First-principles data

Compound  Space group  Method  Result
BiGeSe4  P2_1/c  r2SCAN+rVV10  unit-cell volume (24 atoms) 682.3 Å³
MgAg2SiTe4  I-4  LDA  unit-cell volume 472.6 Å³; number of formula units Z 2